Simulation summary

Compound  Symmetry  Method  Result
MgPt₄ZnGa₂  R-3m, #166  r2SCAN meta-GGA  reflectance dip wavelength 460 nm; dip reflectance 36 %
ZrPdIn  P6₃/mmc, #194  SevenNet-l3i5 (machine-learned potential)  bulk modulus K 112 GPa